monoclinic K2 O4 Os1 [C2/m] | DFT (r2SCAN) | E(VB) − E(VB−1) in the spin channel of the valence-band maximum 0.00 eV